DFT results

Task: estimate the r²SCAN result for MgRuSn2 in Cmcm.
Answer: V/N 20 Å3/atom

Task: estimate the HSE result for interstitial nitrogen (N_i) in a-Ta2O5 (remark: this method failed its lab check; a learned potential made the glass).
Answer: standard deviation of the (+1/0) charge transition level above the VBM across sites 0.40 eV, standard deviation of the (0/-1) charge transition level above the VBM across sites 0.26 eV, standard deviation of the (-2/-3) charge transition level above the VBM across sites 0.25 eV, standard deviation of the (0/-2) charge transition level above the VBM across sites 0.17 eV, standard deviation of the (-1/-3) charge transition level above the VBM across sites 0.17 eV and standard deviation of the (0/-3) charge transition level above the VBM across sites 0.16 eV

Task: estimate the r2SCAN with HSE06 band edges result for O vacancy in normal spinel Mg2TiO4 in Fd-3m.
Answer: ZPL (e⁻ capture at q = +2) 3.87 eV, lattice reorganization energy λ (e⁻ capture, initial q = +2) 0.73 eV, mean phonon energy of the q → q − 1 electron-capture transition with q = +2 78 meV, Huang–Rhys factor S (lower bound, electron capture, q = +2) 9.3, classical CC-diagram barrier to nonradiative electron trapping by a defect of charge +2 3.39 eV and emission peak energy for radiative electron capture in charge state +2 3.14 eV

Task: estimate the r²SCAN result for ordered Cs0.75Rb0.25RaBiTeO6 in P-42m.
Answer: hydrogenic donor ionization energy E_D 5.13 meV, hydrogenic donor radius 45.3 Å and static relative permittivity ε_r screening a point charge 31.2

Task: estimate the r²SCAN result for ZrPd7Ge2 in I4/mmm.
Answer: nearest-neighbour bond length d(Pd–Ge) 2.50 Å, NN Pd–Pd separation 2.84 Å and nearest-neighbour bond length d(Zr–Pd) 2.84 Å

Q: What does r²SCAN give for NaNbSe2 in P63/mmc?
A: The mean on-site interatomic force constant (IFC) for Na is 42 N/m, the mean on-site interatomic force constant (IFC) for Nb is 260 N/m and the mean on-site interatomic force constant (IFC) for Se is 156 N/m.

Task: estimate the r²SCAN result for YbRuIrGe2 in I-4m2.
Answer: g(E_F) 0.79 per eV per atom

Q: What does r²SCAN give for SrLaRh2O6 in Imm2?
A: The ΔE_f is -2.1 eV/atom.

Q: What does HSE give for TiTaWAl in Imm2?
A: The V/N is 16 Å3/atom.

Task: estimate the r2SCAN-L result for MgCu2Ga in P4/mmm.
Answer: electronic density of states near the Fermi level (within about 0.2 eV) 0.281 states/eV per atom and ⟨v_F⟩ 10.60 10⁵ m/s

Q: What does r²SCAN give for NpNi2 in R-3m ([0001] axis strained uniaxially by +1.5%)?
A: The net magnetization is 0.0 Bohr magnetons per atom.
In experiments on unstrained NpNi2 (Laves phase, Fd-3m), the saturation moment per atom is 0.367 μB (polycrystal, 5 K, extrapolated to saturation).

Q: What does r2SCAN+rVV10 give for La5InTe8 in I-4?
A: The hull distance is 20 meV/atom, the cohesive energy is 4.84 eV/atom, the theoretical density is 6.65 g/cc and the formation energy with SOC is -1.699 eV/atom.

Q: What does r2SCAN with HSE06 band edges give for calcium at the germanium position (CaGe) in zinc blende Ge0.5Si0.5 in F-43m (Δμ at the growth limit of lowest defect ΔH_f) (remark: further charges may be stable)?
A: The defect formation energy with E_F halfway between the VBM and CBM is 4.33 eV.

Q: What does HSE give for the 3d5/2 core orbital of antimony in stibnite antimony trisulfide in Pnma?
A: The core-level-to-VBM binding energy difference is 525.83 eV.

Task: estimate the r²SCAN result for zirconium carbosulfide MAX phase (+1.5% equibiaxial strain in (10-10)).
Answer: electronic density of states near the Fermi level (within about 0.2 eV) 0.210 states/eV per atom, strain energy 7.737 meV/atom and average in-plane stress (tensile positive) 5.215 GPa

Task: estimate the r²SCAN result for ordered LiZr0.5Ti0.5RhSn in P-4m2.
Answer: ΔE_f -0.8 eV/atom